When Tl2Te3O7 (P-1) is calculated with DFT-r2SCAN, the energy separation between the two highest valence bands is 0.01 eV.